First-principles data

r2SCAN run on Li3Zn3GaAs4 (P-43m) finished: magnetic moment = 0.0 μB per atom
r2SCAN run on Ta2O2(Se2O5)(SeO3)2 (Pc) finished: magnetic moment = 0.0 μB per atom
PBEsol run on BaCoN (Cmcm) finished: magnetic moment = 0.0 μB per atom
PBEsol run on Fe2Pt (I41/amd), (001) surface, 16.9 Å film finished: magnetic moment = 2.0 μB per atom
r2SCAN run on HfNbMn3Al (P6_3mc) finished: magnetic moment = 0.0 μB per atom
r2SCAN+U run on TlCuAlF6 (C2) finished: magnetic moment = 0.1 μB per atom
r2SCAN run on Cs2Be2F7 (C2/m) finished: magnetic moment = 0.1 μB per atom
r2SCAN+rVV10 run on Hg11Te12 (P-42m) finished: magnetic moment = 0.0 μB per atom
r2SCAN run on Fe5Co2 (R-3m) finished: magnetic moment = 2.5 μB per atom
LDA run on PdMn7 (Fm-3m) finished: magnetic moment = 0.0 μB per atom
HSE06 run on Co, (0001) film, about 10 Å thick, with Fe for the outermost Co finished: magnetic moment = 2.3 μB per atom
r2SCAN run on G-phase Ta6Co16Ge7 finished: magnetic moment = 0.0 μB per atom
TM run on Heusler MnCo2Si (Fm-3m), +1.2% biaxial strain in the (001) plane finished: magnetic moment = 1.2 μB per atom; vs experiment: unstrained MnCo2Si (L2_1 Heusler, Fm-3m): saturation moment per atom = 1.25 μB
HSE06 run on V2FePt6 (P-62m), (10-10) face, 6.4 Å film (remark: not the ground state) finished: magnetic moment = 1.0 μB per atom
PBEsol run on CoPt2O6 (P-31m), (10-10) face, 13.2 Å film finished: magnetic moment = 0.3 μB per atom
r2SCAN run on Bi12CoIn3O28 (C2) finished: magnetic moment = 0.0 μB per atom